First-principles data

- cubic Co4MoNb in F-43m: PBE (remark: another spin order may be lower) magnetic moment 2.99 μB/formula unit
- orthorhombic Mn2GeO4 (manganese orthogermanate) in Imma: r2SCAN magnetic moment 0.00 μB/formula unit
- rhombohedral WMnMg2O6 in R3: r²SCAN+rVV10 magnetic moment 0.00 μB/formula unit
- rhombohedral NbCrN2 in R-3m: PBEsol (remark: another spin order may be lower) magnetic moment 1.84 μB/formula unit